Crystal & Symmetry & System & Functional & Isochoric heat capacity at 298 K from r2SCAN harmonic lattice dynamics [J/(mol K)] \\
\hline
ZnBeTe$_{2}$ & #122 & - & r2SCAN+rVV10, harmonic, at constant volume & 89.6 \\
Li$_{2}$CN$_{2}$ & #139 & - & r2SCAN+rVV10, harmonic, at constant volume & 79.5 \\
Sc$_{2}$ZrN$_{3}$ & #71 & - & r2SCAN, harmonic, at constant volume & 113.4 \\
Ti$_{2}$CSb & #194 & - & r2SCAN, harmonic, at constant volume & 82.8 \\
CaAl2SiN4 & I-42m & - & r2SCAN, harmonic, at constant volume & 127.2 \\
LaGaTe2 & P21/m & element: Ga & r2SCAN+rVV10, harmonic, at constant volume & 97.6 \\
LiCaN & #33 & element: Li & r2SCAN, harmonic, at constant volume & 60.0 \\
MgB$_{2}$O$_{4}$ & #15 & - & r2SCAN, harmonic, at constant volume & 91.7 \\
ThB12 & Fm-3m & element: Th & r2SCAN, harmonic, at constant volume & 170 \\
ordered In$_{0.75}$Ga$_{0.25}$Sb & #215 & - & r2SCAN+rVV10, harmonic, at constant volume & 48.0 \\
Lu$_{3}$Os$_{4}$Si$_{13}$ & #223 & - & r2SCAN, harmonic, at constant volume & 442 \\
Y$_{4}$SnN$_{3}$ & #194 & - & r2SCAN+rVV10, harmonic, at constant volume & 172.0 \\